Computed values

Q: What does r2SCAN give for SrCu$_3$Si (strontium copper silicide) [Imma]?
A: The optical dielectric constant (real part, 633 nm) is -6.9 and the dielectric loss factor ε″ at 633 nm wavelength is 17.

Q: What does rSCAN give for L10 PdHg ([100], [001] shear strain component = +3%)?
A: The electronic density of states near the Fermi level (within about 0.2 eV) is 0.262 states/eV per atom and the mean Fermi velocity ⟨v$_F$⟩ is 10.16 10⁵ m/s.

Q: What does r2SCAN give for PbZnO$_2$ (lead zinc oxide) [Pnma] (under an applied pressure of 8 GPa)?
A: The lowest ω$_{opt}$(Γ) (< 0 if imaginary) is 34.83 cm-1, the average high-frequency dielectric constant is 6.371 and the polarization-averaged long-wavelength refractive index is 2.524.

Task: estimate the r2SCAN result for Pt$_6$Ge$_5$ (platinum germanide) [P2$_1$/m].
Answer: total DOS at the Fermi energy calculated with SOC 0.17 per eV per atom

Task: estimate the r2SCAN result for the AuGa/SiGe (001) interface.
Answer: interfacial energy γ 0.76 J/m²

Q: What does r2SCAN give for the (10-10) surface of Rb2HfF6 [P-3m1] (ending in Rb over F)?
A: The directionally averaged tensile surface stress is 0.1 N/m.

Q: What does r2SCAN give for Li2PaF6 [P-31m]?
A: The Pa atomic magnetic moment μ(Pa) is 0.80 μB.

Task: estimate the r2SCAN result for wurtzite-derived beryllium silicon nitride (+1.6% (001) biaxial strain).
Answer: lowest ω$_{opt}$(Γ) (< 0 if imaginary) 304.4 cm-1, average high-frequency dielectric constant 4.287 and polarization-averaged long-wavelength refractive index 2.071

Q: What does r2SCAN+rVV10 give for BaSnSb (barium tin antimonide) [P$\bar{6}$m2]?
A: The C$_{abs}$/V of a small sphere in water (400–700 nm) is 14 μm²/μm³ and the C$_{abs}$/V of a small sphere in water (700–1350 nm) is 12 μm²/μm³.

Task: estimate the r2SCAN+U result for Cu$_2$FeSbO$_6$ [P1].
Answer: VB1–VB2 splitting in the spin channel of the VBM 0.15 eV

Q: What does r2SCAN+rVV10 give for I4/mmm TiAl3(112) on P21/c HfO2(10-1) (remark: this method failed a lab check: work of separation)?
A: The separation work is 1.32 J/m².

Task: estimate the r2SCAN result for CaAs$_2$ (calcium arsenide) [P2$_1$/m] (remark: may be too low, without LO-TO splitting).
Answer: maximum phonon frequency 263 cm-1